Calculated properties

CdMg2Se3 (#36); hybrid DFT (HSE06); calculated E_g: 2.93 eV
La3Ni2Sn4 (#12), 119Sn Mössbauer parameters; DFT (r2SCAN); mean IS (vs. CaSnO3 or SnO2): 1.94 mm/s